{"formula": "Na3HF2", "sg": "Immm", "xc": "DFT-r2SCAN", "largest H–ligand distance in the first coordination shell [Å]": 2.354}